DFT results

formula, symmetry, functional, result
AgSbF6(100) with a SnSe(010) [Cmcm] overlayer, -, r2SCAN+rVV10, work of separation per unit area 0.61 J m⁻²; minimum atom–atom distance between film and substrate 2.56 Å; interface dipole potential step ΔV -1.15 eV
U3PtK2O12, "R-3m, No. 166", r2SCAN meta-GGA, energy above hull (E_hull) 73 meV per atom; E_coh 5.85 eV/atom; mass density 6.09 g/cm^3; E_form (SOC) -2.684 eV/atom
Tl3La2BiS6, C2/m, r2SCAN+rVV10, energy above hull (E_hull) 12 meV per atom; E_coh 4.37 eV/atom; mass density 6.36 g/cm^3; E_form (SOC) -1.257 eV/atom
Ho3NTe3, "P21/c, No. 14", r2SCAN+rVV10, effective electron mass along c* 0.69 m_0; b-axis electron effective mass 1.6 m_0; electron effective mass along the a axis 1.6 m_0